Computed values

CoPdCu in No. 44 was studied in DFT (PBEsol) (remark: another spin order may be lower), where its total spin moment per formula unit equals 2.13 μB.

C18H30Ni2O24Zn in C2 was studied in r2SCAN+U+rVV10, where its total spin moment per formula unit equals 4.00 μB.

Ta2NbS6 in C2/m was studied in DFT (r2SCAN) (remark: the magnetic order is undecided), where its total spin moment per formula unit equals 0.00 μB.

ZnTi2V2N3 in No. 194 was studied in DFT (r2SCAN), where its total spin moment per formula unit equals 0.00 μB.